Simulation summary

r2SCAN with HSE06 band edges gives a V_Br center in K2(OH)Br (P21/m, no. 11) a PL band width W(300 K) for hole capture by the 0 state of 0.49 eV. hybrid DFT (HSE06) gives Cu on C's site in 4H-SiC (P63mc) (site 2a at 0 0 0.19) (remark: further charges may be stable) a PL band width W(300 K) for hole capture by the 0 state of 0.45 eV. r2SCAN with HSE06 band edges predicts that F on O's site in Ca3ZrSi2O9 (P21/c) (site 4e at 0.34 0.61 0.02) has a PL band width W(300 K) for hole capture by the 0 state of 0.74 eV. r2SCAN with HSE06 band edges predicts that an O_i center in tetragonal SrTiO3 (I4/mcm, no. 140) (remark: further charges may be stable; By its imaginary polar vibration the perfect crystal would distort at 0 K, and these numbers are for the undistorted form) has a PL band width W(300 K) for hole capture by the -2 state of 0.63 eV.